DFT results

IrMn₂O₄ (Cmmm) was studied in HSE (remark: another spin order may be lower), where its total spin moment per formula unit equals 9.00 μB.